| formula | space group | method | index of refraction along a at a wavelength of 589 nm | n (E ∥ b, λ = 589 nm) | RI at 589 nm (along c) |
|---|---|---|---|---|---|
| cobalt phosphoselenide (CoPSe) | Pbca, #61 | r2SCAN shifted to the HSE06 gap | 5.28 | 5.30 | 5.26 |